compound	symmetry	case	theory	result	measured
AlPOSe3	P1, No. 1	-	GGA-PBEsol	min. optical phonon freq. at Γ (imag. as negative) 49.28 cm-1; mean electronic dielectric constant ε_∞ 5.636; orientationally averaged refractive index in the long-wavelength limit 2.374	-
KSeO2H	P21/m	on the lattice of KSeO2F	r²SCAN	min. optical phonon freq. at Γ (imag. as negative) 57.04 cm-1	-
SrLaRh2N2	P-4m2, No. 115	-	HSE	min. optical phonon freq. at Γ (imag. as negative) 85.60 cm-1	-
AgAlS2	P3m1, No. 156	+0.75% (11-20) biaxial strain	GGA-PBEsol	min. optical phonon freq. at Γ (imag. as negative) 41.75 cm-1; mean electronic dielectric constant ε_∞ 8.037; orientationally averaged refractive index in the long-wavelength limit 2.835	unstrained AgAlS2 (chalcopyrite, I-42d): refractive index = 2.3
Hf2Ti3N4	P-3m1, No. 164	-	SevenNet-0 (machine-learned potential)	min. optical phonon freq. at Γ (imag. as negative) 64.15 cm-1	-
Pb3Cd2Se5	R-3m, No. 166	-	SevenNet-0 (machine-learned potential)	min. optical phonon freq. at Γ (imag. as negative) 21.61 cm-1	-
CaRhNiGa2	I-4m2, No. 119	-	GGA-PBEsol	min. optical phonon freq. at Γ (imag. as negative) 109.2 cm-1; phonon resistivity ρ_ph perpendicular to c at T = 300 K 20.10 μΩ·cm; phonon-induced electrical resistivity in the c direction at 300 K 12.35 μΩ·cm; EPC constant λ 0.301; electron mean free path λ (300 K) 8.814 nm	-
Ca3MgPBiI2	Pm	-	GGA-PBEsol	min. optical phonon freq. at Γ (imag. as negative) 48.14 cm-1	-
LaAlTa2O8	P2/m, No. 10	-	GGA-PBEsol	min. optical phonon freq. at Γ (imag. as negative) 28.40 cm-1; mean electronic dielectric constant ε_∞ 5.006; orientationally averaged refractive index in the long-wavelength limit 2.237	-
Mg2PbSiSb4	I-4	-1.6% biaxial strain in the (001) plane	PET-MAD-S 1.6+D3(BJ) (machine-learned potential)	min. optical phonon freq. at Γ (imag. as negative) 41.46 cm-1	-
LiAgP2	C2/m, No. 12	-	PET-MAD-S 1.6 (machine-learned potential)	min. optical phonon freq. at Γ (imag. as negative) 77.48 cm-1	-
TiSnS4	P3m1, No. 156	-3% (0001) biaxial strain	r²SCAN+D3(BJ)	min. optical phonon freq. at Γ (imag. as negative) 26.69 cm-1	-
Sc2YAlN4	P4mm, No. 99	at the lattice parameters of Sc2InAlN4	GGA-PBEsol	min. optical phonon freq. at Γ (imag. as negative) -132.1 cm-1	-
Pb2ZnSSe2	I4mm, No. 107	-	PET-OMAD-S (machine-learned potential)	min. optical phonon freq. at Γ (imag. as negative) -106.4 cm-1	-
LiNa2CuO2	I4/mmm, No. 139	-	AM05	min. optical phonon freq. at Γ (imag. as negative) 166.7 cm-1	-
BiNO2F6	Cmmm, No. 65	6 GPa	SevenNet-l3i5+D3(BJ) (machine-learned potential)	min. optical phonon freq. at Γ (imag. as negative) -55.14 cm-1	-
Pt3Cu2	R-3m	-	GGA-PBEsol	min. optical phonon freq. at Γ (imag. as negative) 46.45 cm-1	-
Cd3Pt4Cu	I4/mmm, No. 139	-	HSE	min. optical phonon freq. at Γ (imag. as negative) 72.73 cm-1	-
Ag2HgGeTe4	I-42m, No. 121	-	PET-OMat-S (machine-learned potential)	min. optical phonon freq. at Γ (imag. as negative) 24.32 cm-1	-
BeHgMg2Te4	R3m, No. 160	-	r²SCAN	min. optical phonon freq. at Γ (imag. as negative) 21.66 cm-1; mean electronic dielectric constant ε_∞ 6.754; orientationally averaged refractive index in the long-wavelength limit 2.599	-
InSiS3	P-31m, No. 162	+0.5% (0001) biaxial strain	PET-MAD-S 1.6+D3(BJ) (machine-learned potential)	min. optical phonon freq. at Γ (imag. as negative) 59.17 cm-1	-
CaZrO3	R-3, No. 148	-	r²SCAN	min. optical phonon freq. at Γ (imag. as negative) 161.8 cm-1; mean electronic dielectric constant ε_∞ 3.817; orientationally averaged refractive index in the long-wavelength limit 1.954; signed birefringence (n_ε − n_ω) -0.130	CaZrO3 (orthorhombic perovskite, Pnma): refractive index = 2.06 (at 589 nm, greatest principal value)
Ta2Cu	I4/mmm, No. 139	at the lattice parameters of Ta2Pt	r²SCAN	min. optical phonon freq. at Γ (imag. as negative) 88.32 cm-1	-
SnSi5C6	Pmm2, No. 25	-	DFT-LDA	min. optical phonon freq. at Γ (imag. as negative) 139.1 cm-1	-